AuIn5 (space group P4/mmm) was studied in GGA-PBEsol, where its cell volume V equals 142.3 Å³ and its number of formula units Z equals 1. Within r²SCAN, rhombohedral Co₂ILiO₆ (space group R3, #146) is found to have a cell volume V (hexagonal axes) of 294.3 Å³ and a number of formula units Z of 3. Within r²SCAN, orthorhombic MoSi₈W₃ (space group C222, #21) is found to have a cell volume V of 320.2 Å³ and a number of formula units Z of 2. Within r²SCAN, hexagonal C₆SiSr₂Zn (space group P6̄m2, #187) is found to have a cell volume V (10 atoms) of 149.2 Å³. hexagonal SnTi₂ (space group P6₃/mmc, #194) was studied in r²SCAN, where its cell volume V equals 109.2 Å³ and its number of atoms in the cell equals 6. Within rev-vdW-DF2, monoclinic H₂SSe₃V₂ (space group Pm, #6) is found to have a cell volume V (8 atoms) of 116.5 Å³. tetragonal Al₂GeMgN₄ (space group I4̄, #82) was studied in PET-OMAD-S (machine-learned potential), where its cell volume V equals 177.3 Å³ and its number of formula units Z equals 2. Mg2EuAs2 (space group P-3m1) was studied in GGA-PBEsol, where its cell volume V equals 117.0 Å³ and its number of atoms in the cell equals 5. Within PET-OMAD-S (machine-learned potential), trigonal Cd₂MgTe₃ (space group P3m1, #156) is found to have a cell volume V of 203.6 Å³ and a number of atoms in the cell of 6. Within MACE-MPA-0 (machine-learned potential), CaLaRhNi (space group Amm2) is found to have a cell volume V of 185.2 Å³, a number of formula units Z of 2 and a volume per atom of 23.16 Å³. Within vdW-DF-C09, CsCl-type RuSi (space group Pm-3m) is found to have a cell volume V of 24.97 Å³, a number of formula units Z of 1 and a volume per atom of 12.49 Å³. Within PET-OMat (a learned potential that was trained on PBE), at its own relaxed structure and not DFT's, tetragonal Mo₅Si₃ is found to have a cell volume V of 460.5 Å³ and a number of atoms in the cell of 32. tetragonal AuPdSc (space group I4mm, #107) was studied in HSE06, where its cell volume V equals 105.9 Å³, its number of formula units Z equals 2 and its volume per atom equals 17.65 Å³. monoclinic C₆FI₂N₃O₆ (space group C2, #5) was studied in r2SCAN+D3(BJ), where its cell volume V (36 atoms) equals 583.5 Å³ and its volume per atom equals 16.21 Å³. Within SevenNet-0 (machine-learned potential), trigonal HgMg₃S₂Se₂ (space group P3m1, #156) is found to have a cell volume V of 208.5 Å³ and a number of formula units Z of 1. tetragonal Ga₄HfSb₄Ta₃ (space group I4mm, #107) was studied in HSE06, where its cell volume V (24 atoms) equals 467.3 Å³. monoclinic F₃In₂N₃Sc₂ (space group C2, #5) was studied in GGA-PBEsol, where its cell volume V (Z = 2) equals 269.3 Å³. Within GGA-PBEsol, cubic Co₂MnZn (space group Fm3̄m, #225) is found to have a cell volume V of 175.7 Å³, a number of atoms in the cell of 16 and a volume per atom of 10.98 Å³. CaSrHf2O6 (space group P4/mmm) was studied in GGA-PBEsol, where its cell volume V equals 135.5 Å³ and its number of formula units Z equals 1. Within PBE+D3(BJ), AuAlSSe (space group R3m) (remark: doubtful) is found to have a cell volume V (hexagonal axes, 12 atoms) of 278.9 Å³. Within r²SCAN, monoclinic CoSi (space group C2/m, #12) is found to have a cell volume V of 84.72 Å³ and a number of atoms in the cell of 8. Hf3Zr3N4 (space group Cm) was studied in PW91, where its cell volume V equals 287.7 Å³ and its number of formula units Z equals 2. Within r2SCAN+D3(BJ), hexagonal NbSe₂ (space group P6₃/mmc, #194) is found to have a cell volume V (12 atoms) of 259.9 Å³ and a volume per atom of 21.66 Å³. Within r²SCAN, tetragonal Cu₂Ti (space group I4/mmm, #139) is found to have a cell volume V (Z = 2) of 79.08 Å³. monoclinic CoPdY₄ (space group C2/c, #15) was studied in r2SCAN+rVV10, where its cell volume V equals 593.8 Å³ and its number of formula units Z equals 4. Within r2SCAN+SOC, Pb6S5 (space group C2/m) is found to have a cell volume V of 607.9 Å³, a number of formula units Z of 2 and a volume per atom of 27.63 Å³. Within optPBE-vdW, tetragonal Al₂Co₃Mo (space group P4/mmm, #123) is found to have a cell volume V (Z = 1) of 72.42 Å³. orthorhombic AuPd₂V (space group Cmcm, #63) was studied in GGA-PBEsol (remark: not the ground state), where its cell volume V (16 atoms) equals 236.4 Å³. Within HSE06, tetragonal Bi₂GeMg (space group I4̄2d, #122) is found to have a cell volume V of 547.5 Å³, a number of formula units Z of 4 and a volume per atom of 34.22 Å³. Within r²SCAN, Ca11Cu4In9 (space group Cmmm) is found to have a cell volume V of 1223 Å³ and a number of formula units Z of 2. tetragonal Al₃Ru₂ (space group I4/mmm, #139) was studied in r²SCAN, where its cell volume V equals 134.9 Å³ and its number of atoms in the cell equals 10. Within r2SCAN+D3, cubic Eu (space group Im3̄m, #229) is found to have a cell volume V of 83.70 Å³ and a number of atoms in the cell of 2.